Simulation summary

crystal  space group  system  functional  remark  result
GaSe2  P1, triclinic  point defect Va_Ga, position 1a, x/a = 0, y/b = 0, z/c = 0  r²SCAN+rVV10 with HSE06 band edges  further charges may be stable  emission width at 300 K (electron capture at charge -1) 0.26 eV
MgGaF5  C222_1, orthorhombic  point defect O_F, position 4a, x/a = 0.66, y/b = 0, z/c = 0  r²SCAN with HSE06 band edges  -  emission width at 300 K (hole capture at charge -1) 0.83 eV
K3Na2SnP3  Cmce, orthorhombic  point defect Va_Sn  r²SCAN+rVV10 with HSE06 band edges  further charges may be stable  emission width at 300 K (electron capture at charge +1) 0.40 eV
Ba2(BO3)Br  P-3m1  Br vacancy  r²SCAN with HSE06 band edges  -  emission width at 300 K (hole capture at charge 0) 0.48 eV
2H epsilon-GaSe  -  point defect Br_Se, Wyckoff site 2g, x = 0, y = 0, z = 0.35  r²SCAN+rVV10 with HSE06 band edges  -  emission width at 300 K (hole capture at charge 0) 0.45 eV
TiSn3O8  Immm, orthorhombic  point defect Cl_O, 8m site at (0.24, 0, 0.19)  r²SCAN with HSE06 band edges  further charges may be stable  emission width at 300 K (hole capture at charge 0) 0.59 eV
MgZnSe2  Pna2_1, orthorhombic  point defect Ni_Mg  r²SCAN+rVV10 with HSE06 band edges  further charges may be stable  emission width at 300 K (hole capture at charge -1) 0.26 eV
IrSbP  P2_1/c, monoclinic  point defect Se_P  r²SCAN with HSE06 band edges  further charges may be stable  emission width at 300 K (hole capture at charge -1) 0.31 eV
Ca4AsPO  I4mm, tetragonal  point defect C_As  r²SCAN with HSE06 band edges  -  emission width at 300 K (electron capture at charge 0) 0.38 eV
ZnInGaO4  R3m, rhombohedral  point defect K_In  r²SCAN with HSE06 band edges  further charges may be stable  emission width at 300 K (electron capture at charge -1) 0.56 eV
cubic Y2O3  Ia-3  Na on Y's site, site 8a at 0 0 0  DFT-HSE06  -  emission width at 300 K (electron capture at charge -1) 0.69 eV
Ba2Bi2O5  P2_1/c, monoclinic  point defect N_O, position 2a, x/a = 0, y/b = 0, z/c = 0  r²SCAN with HSE06 band edges  further charges may be stable  emission width at 300 K (electron capture at charge 0) 0.50 eV
tetragonal Sr2MgWO6  -  point defect F_O, Wyckoff site 8h, x = 0.22, y = 0.29, z = 0  r²SCAN with HSE06 band edges  further charges may be stable  emission width at 300 K (hole capture at charge 0) 0.69 eV
CaBi2Ta2O9  Cmc2_1, orthorhombic  point defect Va_Ca  r²SCAN with HSE06 band edges  -  emission width at 300 K (electron capture at charge -1) 0.70 eV
Li8Nb2O9  P-1, triclinic  point defect F_O, crystallographic site 2i, (x, y, z) = (0.02, 0.36, 0.86)  r²SCAN with HSE06 band edges  further charges may be stable  emission width at 300 K (hole capture at charge 0) 0.75 eV
Rb2SrThS4  P2/m, monoclinic  point defect Y_Th  r²SCAN+rVV10 with HSE06 band edges  -  emission width at 300 K (electron capture at charge 0) 0.44 eV
Sr2MgBiSb  Cmc2_1, orthorhombic  point defect C_Sb  r²SCAN+rVV10 with HSE06 band edges  -  emission width at 300 K (electron capture at charge 0) 0.31 eV
BaZnSnS4  Fdd2, orthorhombic  point defect Va_S, 16b site (0.13, 0.46, 0.88)  r²SCAN+rVV10 with HSE06 band edges  further charges may be stable  emission width at 300 K (electron capture at charge +1) 0.48 eV
La3ZnGaSe7  P6_3, hexagonal  point defect Ni_Zn  r²SCAN+rVV10 with HSE06 band edges  -  emission width at 300 K (hole capture at charge -2) 0.31 eV
Ra2SrSe3  P-3m1, trigonal  point defect K_Ra  r²SCAN+rVV10 with HSE06 band edges  further charges may be stable  emission width at 300 K (electron capture at charge 0) 0.37 eV
zinc-blende GeSi  F-43m  Ir on Ge's site  r²SCAN with HSE06 band edges  -  emission width at 300 K (hole capture at charge -1) 0.25 eV
Hf3O3N2  Cm, monoclinic  point defect C_N, position 2a, x/a = 0.62, y/b = 0, z/c = 0.69  r²SCAN with HSE06 band edges  further charges may be stable  emission width at 300 K (electron capture at charge 0) 0.54 eV
zinc-blende CdS  F-43m  interstitial Fe  r²SCAN with HSE06 band edges  further charges may be stable  emission width at 300 K (hole capture at charge +1) 0.51 eV
Ba2Hf3O8  C2/m  O vacancy, site 8j at 0.09 0.22 0.89  r²SCAN with HSE06 band edges  -  emission width at 300 K (hole capture at charge +1) 0.61 eV
BN  F-43m  Be on B's site  DD-RSH-CAM  further charges may be stable  emission width at 300 K (electron capture at charge 0) 0.48 eV
tetragonal BaTiO3  P4mm  As on O's site, site 1b at 0.5 0.5 0.04  r²SCAN with HSE06 band edges  further charges may be stable; By its imaginary polar vibration the perfect crystal would distort at 0 K, and these numbers are for the undistorted form  emission width at 300 K (hole capture at charge -1) 0.53 eV
β-NaFeO2-type MgSiN2  -  point defect Va_N, position 4a, x/a = 0.11, y/b = 0.16, z/c = 0.42  r²SCAN with HSE06 band edges  -  emission width at 300 K (hole capture at charge 0) 0.63 eV
Mg2TiO4  P4122  Al on Ti's site  r²SCAN with HSE06 band edges  -  emission width at 300 K (electron capture at charge 0) 0.78 eV
Li5La5Si4N12  P-4b2, tetragonal  point defect Va_Li, crystallographic site 8i, (x, y, z) = (0.12, 0.29, 0.14)  r²SCAN with HSE06 band edges  further charges may be stable  emission width at 300 K (electron capture at charge 0) 0.50 eV
KY3F10  Fm-3m, cubic  point defect Mg_Y  r²SCAN with HSE06 band edges  -  emission width at 300 K (electron capture at charge 0) 1.04 eV
RuPSe  P2_1/c, monoclinic  point defect Br_Se  r²SCAN with HSE06 band edges  -  emission width at 300 K (hole capture at charge 0) 0.24 eV
zinc-blende GaP  F-43m  Si on Ga's site  r²SCAN with HSE06 band edges  -  emission width at 300 K (hole capture at charge 0) 0.24 eV